Computed values

Formula, Symmetry, Functional, Remark, Result
orthorhombic AIS, -, HSE06+SOC, -, undoped conductivity σ along lattice vector a divided by scattering time τ at 900 K 0.00028 ×10¹⁸ per Ω m s; intrinsic σ/τ along b at 900 K 0.00026 ×10¹⁸ per Ω m s; intrinsic electrical conductivity in the c direction divided by the relaxation time at 900 K 0.00030 ×10¹⁸ per Ω m s
ordered Hg0.5Cd0.5Se, "Cm, #8", r2SCAN+SOC, "The undoped crystal's own electrons and holes change the coefficient by 10 μV/K or more up to 10¹⁹ per cm³ at 300 K, up to 10¹⁹ at 600 K and up to 10²⁰ at 900 K, and the second set's often at heavier doping and lower temperature too. Those values, of which some even have their sign reversed, hang on the gap, and on giving electrons and holes the same relaxation time. r2SCAN usually makes a gap too narrow. HSE06 gives these bands a gap of 0.54 eV", "σ/τ (undoped, best-conducting axis, 300 K) 0.18 ×10¹⁸ per Ω m s; σ/τ (undoped, best-conducting axis, 600 K) 0.82 ×10¹⁸ per Ω m s; σ/τ (undoped, best-conducting axis, 900 K) 1.8 ×10¹⁸ per Ω m s; intrinsic conductivity per relaxation time σ/τ at 300 K along the second most conductive axis 0.17 ×10¹⁸ per Ω m s; intrinsic conductivity per relaxation time σ/τ at 600 K along the second most conductive axis 0.78 ×10¹⁸ per Ω m s; intrinsic conductivity per relaxation time σ/τ at 900 K along the second most conductive axis 1.7 ×10¹⁸ per Ω m s"
BDyPt3, "P4mm, #99", r2SCAN+SOC, "The undoped crystal's own electrons and holes change the coefficient by 10 μV/K or more up to 10²¹ per cm³ at 300 K, up to 10²¹ at 600 K and up to 10²¹ at 900 K, and the second set's often at heavier doping and lower temperature too. Those values, of which some even have their sign reversed, hang on the overlap, and on giving electrons and holes the same relaxation time. r2SCAN can close a real gap. In the DFT code and without spin-orbit coupling, HSE06 gives these bands no gap", "σ/τ (undoped, 300 K) 340 ×10¹⁸ per Ω m s; σ/τ (undoped, 600 K) 340 ×10¹⁸ per Ω m s; σ/τ (undoped, 900 K) 350 ×10¹⁸ per Ω m s"
Ag3FS, "R3, #146", r2SCAN+SOC, "The undoped crystal's own electrons and holes change the coefficient by 10 μV/K or more up to 10¹⁸ per cm³ at 600 K and up to 10¹⁹ at 900 K, and the second set's often at heavier doping and lower temperature too. Those values, of which some even have their sign reversed, hang on the gap, and on giving electrons and holes the same relaxation time. r2SCAN usually makes a gap too narrow. HSE06 gives these bands a gap of 1.43 eV", undoped conductivity σ along lattice vector a divided by scattering time τ at 600 K 0.012 ×10¹⁸ per Ω m s; undoped conductivity σ along lattice vector a divided by scattering time τ at 900 K 0.18 ×10¹⁸ per Ω m s; intrinsic electrical conductivity in the c direction divided by the relaxation time at 600 K 0.012 ×10¹⁸ per Ω m s; intrinsic electrical conductivity in the c direction divided by the relaxation time at 900 K 0.18 ×10¹⁸ per Ω m s
Ca3F2Sn, "Cmcm, #63", HSE06+SOC, -, "σ/τ (undoped, 900 K) 0.0026 ×10¹⁸ per Ω m s"
Au3Rb2Tl, "Pmma, #51", HSE06+SOC, -, undoped conductivity σ along lattice vector a divided by scattering time τ at 300 K 66 ×10¹⁸ per Ω m s; undoped conductivity σ along lattice vector a divided by scattering time τ at 600 K 67 ×10¹⁸ per Ω m s; undoped conductivity σ along lattice vector a divided by scattering time τ at 900 K 70 ×10¹⁸ per Ω m s; intrinsic σ/τ along b at 300 K 52 ×10¹⁸ per Ω m s; intrinsic σ/τ along b at 600 K 54 ×10¹⁸ per Ω m s; intrinsic σ/τ along b at 900 K 57 ×10¹⁸ per Ω m s
Cu2ZnSiTe2Se2, C2, HSE06+SOC, -, "σ/τ (undoped, 600 K) 2e-05 ×10¹⁸ per Ω m s; σ/τ (undoped, 900 K) 0.0025 ×10¹⁸ per Ω m s"
AgBaBiSe3, "P2_1/m, #11", r2SCAN+SOC, "The undoped crystal's own electrons and holes change the coefficient by 10 μV/K or more up to 10¹⁸ per cm³ at 600 K and up to 10¹⁹ at 900 K, and the second set's often at heavier doping and lower temperature too. Those values, of which some even have their sign reversed, hang on the gap, and on giving electrons and holes the same relaxation time. r2SCAN usually makes a gap too narrow. HSE06 gives these bands a gap of 1.00 eV", "σ/τ (undoped, best-conducting axis, 600 K) 0.048 ×10¹⁸ per Ω m s; σ/τ (undoped, best-conducting axis, 900 K) 0.56 ×10¹⁸ per Ω m s; intrinsic conductivity per relaxation time σ/τ at 600 K along the second most conductive axis 0.013 ×10¹⁸ per Ω m s; intrinsic conductivity per relaxation time σ/τ at 900 K along the second most conductive axis 0.14 ×10¹⁸ per Ω m s; undoped σ/τ along the least conducting axis at 600 K 0.00052 ×10¹⁸ per Ω m s; undoped σ/τ along the least conducting axis at 900 K 0.0066 ×10¹⁸ per Ω m s"